Within DFT-r2SCAN, Sc₆MgRu₅ (Immm) is found to have an atomic volume of 17.0 Å^3/atom.
Ag₂Te₂Se (C2/m) was studied in DFT-HSE06, where its calculated electronic band gap equals 0.00 eV.